Calculated properties

- Ba2Zn (Cmc2_1, no. 36): r2SCAN 5p-projected electron count per Ba site in the occupied bands 6.0, barium 5p band centre (filled states only, Fermi level at zero) -14.44 eV, 3d-projected electron count per Zn site in the occupied bands 10, zinc 3d band centre (filled states only, Fermi level at zero) -7.28 eV
- Pu2Rh3Ga (R-3m, no. 166): r2SCAN 6d-projected electron count per Pu site in the occupied bands 2.3, plutonium 6d band centre (filled states only, Fermi level at zero) -2.90 eV, 5f-projected electron count per Pu site in the occupied bands 5.3, plutonium 5f band centre (filled states only, Fermi level at zero) -1.29 eV, 4d-projected electron count per Rh site in the occupied bands 8.2, rhodium 4d band centre (filled states only, Fermi level at zero) -2.61 eV
- TiPtCu (Cmcm): r2SCAN 3d-projected electron count per Ti site in the occupied bands 2.9, titanium 3d band centre (filled states only, Fermi level at zero) -2.56 eV, 5d-projected electron count per Pt site in the occupied bands 8.9, platinum 5d band centre (filled states only, Fermi level at zero) -4.22 eV, 3d-projected electron count per Cu site in the occupied bands 9.7, copper 3d band centre (filled states only, Fermi level at zero) -3.34 eV
- VCrC2 (R-3m, no. 166): r2SCAN 3d-projected electron count per V site in the occupied bands 3.7, vanadium 3d band centre (filled states only, Fermi level at zero) -3.96 eV, 3d-projected electron count per Cr site in the occupied bands 4.9, chromium 3d band centre (filled states only, Fermi level at zero) -3.31 eV, 2p-projected electron count per C site in the occupied bands 3.3, carbon 2p band centre (filled states only, Fermi level at zero) -4.49 eV
- AgIBr5 (P-1, no. 2): r2SCAN+rVV10 4d-projected electron count per Ag site in the occupied bands 9.6, silver 4d band centre (filled states only, Fermi level at zero) -3.70 eV, 5p-projected electron count per I site in the occupied bands 4.2, iodine 5p band centre (filled states only, Fermi level at zero) -4.21 eV, 4p-projected electron count per Br site in the occupied bands 5.3, bromine 4p band centre (filled states only, Fermi level at zero) -2.16 eV
- MnPtGeO6 (P-31c, no. 163): r2SCAN+U 4p-projected electron count per Ge site in the occupied bands 0.9, normalized first moment of the occupied Ge 4p projected density of states about the VBM -6.04 eV, 2p-projected electron count per O site in the occupied bands 4.9, normalized first moment of the occupied O 2p projected density of states about the VBM -4.00 eV
- Sc2CrAuC (P4/mmm): r2SCAN 3d-projected electron count per Sc site in the occupied bands 1.8, scandium 3d band centre (filled states only, Fermi level at zero) -2.30 eV, 3d-projected electron count per Cr site in the occupied bands 4.9, chromium 3d band centre (filled states only, Fermi level at zero) -2.18 eV, 5d-projected electron count per Au site in the occupied bands 9.6, gold 5d band centre (filled states only, Fermi level at zero) -4.71 eV
- C3H5CuIN3S (P2_1/c, no. 14): r2SCAN+rVV10 1s-projected electron count per H site in the occupied bands 0.6, normalized first moment of the occupied H 1s projected density of states about the VBM -7.37 eV, 3p-projected electron count per S site in the occupied bands 4.4, normalized first moment of the occupied S 3p projected density of states about the VBM -3.71 eV, 5p-projected electron count per I site in the occupied bands 5.6, normalized first moment of the occupied I 5p projected density of states about the VBM -2.36 eV
- K2PuOs3O12 (C2, no. 5): r2SCAN 3p-projected electron count per K site in the occupied bands 6.0, potassium 3p band centre (filled states only, Fermi level at zero) -13.46 eV, 6d-projected electron count per Pu site in the occupied bands 1.4, plutonium 6d band centre (filled states only, Fermi level at zero) -4.47 eV, 5f-projected electron count per Pu site in the occupied bands 4.8, plutonium 5f band centre (filled states only, Fermi level at zero) -1.51 eV
- Cu12VAs3S16 (R3c): r2SCAN 3d-projected electron count per Cu site in the occupied bands 9.7, normalized first moment of the occupied Cu 3d projected density of states about the VBM -2.28 eV, 3d-projected electron count per V site in the occupied bands 4.0, normalized first moment of the occupied V 3d projected density of states about the VBM -3.13 eV, 4s-projected electron count per As site in the occupied bands 1.5, normalized first moment of the occupied As 4s projected density of states about the VBM -13.27 eV
- C10H12Nd2O14 (P-1, no. 2): r2SCAN+rVV10 5d-projected electron count per Nd site in the occupied bands 1.1, normalized first moment of the occupied Nd 5d projected density of states about the VBM -3.70 eV, 1s-projected electron count per H site in the occupied bands 0.6, normalized first moment of the occupied H 1s projected density of states about the VBM -5.09 eV, 2p-projected electron count per C site in the occupied bands 2.3, normalized first moment of the occupied C 2p projected density of states about the VBM -5.00 eV
- CaMg2Pt (Cmcm, no. 63): r2SCAN 5d-projected electron count per Pt site in the occupied bands 9.5, platinum 5d band centre (filled states only, Fermi level at zero) -3.28 eV
- La2Fe17C2 (C2/m, no. 12): r2SCAN 2p-projected electron count per C site in the occupied bands 3.4, carbon 2p band centre (filled states only, Fermi level at zero) -4.56 eV
- ScPd3Ge2 (C2/m, no. 12): r2SCAN 4p-projected electron count per Ge site in the occupied bands 2.9, germanium 4p band centre (filled states only, Fermi level at zero) -3.67 eV
- PbMn(SeO4)2 (R32, no. 155): r2SCAN+U 4p-projected electron count per Se site in the occupied bands 1.4, normalized first moment of the occupied Se 4p projected density of states about the VBM -6.21 eV, 2p-projected electron count per O site in the occupied bands 4.9, normalized first moment of the occupied O 2p projected density of states about the VBM -3.10 eV
- SrLaIn4 (F-43m, no. 216): r2SCAN 5p-projected electron count per In site in the occupied bands 2.2, indium 5p band centre (filled states only, Fermi level at zero) -2.71 eV